Ta2Nb4Si5 (Ibam); r2SCAN; nearest neighbours (Nb–Si) 2.47 Å; nearest neighbours (Si–Si) 2.50 Å; nearest neighbours (Ta–Si) 2.59 Å
C10H8N2O4S (P-1); r²SCAN+rVV10; nearest neighbours (C–H) 1.08 Å; nearest neighbours (H–N) 1.09 Å; nearest neighbours (O–N) 1.23 Å; nearest neighbours (C–O) 1.24 Å; nearest neighbours (C–C) 1.38 Å; nearest neighbours (C–S) 1.71 Å
tetragonal Pd$_{2}$RhSb (P4/mmm); r2SCAN; nearest neighbours (Pd–Pd) 2.78 Å; nearest neighbours (Rh–Sb) 2.78 Å
trigonal K$_{3}$FeTa$_{2}$O$_{9}$ (P$\bar{3}$m1); r²SCAN+U; nearest neighbours (Ta–O) 1.95 Å; nearest neighbours (Fe–O) 2.03 Å; nearest neighbours (K–O) 2.82 Å